Simulation summary

Within r²SCAN, monoclinic Y<sub>5</sub>Ga<sub>3</sub> in C2/m is found to have a magnetic moment of 0.29 μB per formula unit.
rhombohedral CsBaAlF<sub>6</sub> in R-3m was studied in r²SCAN, where its magnetic moment equals 0.00 μB per formula unit.
Within r2SCAN+rVV10, orthorhombic Ba<sub>2</sub>InO<sub>2</sub>N in Cmc2<sub>1</sub> is found to have a magnetic moment of 0.00 μB per formula unit.
Within r²SCAN, HfTe in P-6m2 is found to have a magnetic moment of 0.00 μB per formula unit.
hexagonal TiZnIn in P6<sub>3</sub>/mmc was studied in r²SCAN, where its magnetic moment equals 0.00 μB per formula unit.
rhombohedral Li<sub>3</sub>Ir<sub>2</sub> in R-3m was studied in PBEsol (remark: the magnetic order is undecided), where its magnetic moment equals 0.00 μB per formula unit.
Within HSE06, orthorhombic ZrMnZn<sub>2</sub>Cu<sub>2</sub> in Imm2 (remark: another spin order may be lower) is found to have a magnetic moment of 3.05 μB per formula unit.
Within r²SCAN, monoclinic Ra<sub>2</sub>SiO<sub>4</sub> in C2/m is found to have a magnetic moment of 0.00 μB per formula unit.
Within r2SCAN+rVV10, triclinic CdCON<sub>2</sub>H<sub>4</sub>Cl<sub>2</sub> in P-1 is found to have a magnetic moment of 0.00 μB per formula unit.
cubic MnAl (manganese aluminum) in Pm-3m was studied in PBEsol (remark: another spin order may be lower), where its magnetic moment equals 1.9 μB per formula unit.
rhombohedral Ba<sub>3</sub>Fe<sub>4</sub>CrO<sub>12</sub> in R3 was studied in r2SCAN+U, where its magnetic moment equals 0.00 μB per formula unit.
Within r²SCAN, tetragonal RbCo<sub>2</sub>Se<sub>2</sub> in I4/mmm (remark: doubtful: it relaxed to a cell whose proportions differ from the given one's by over 8%; other calculations of this phase find no net moment) is found to have a magnetic moment of 4.96 μB per formula unit.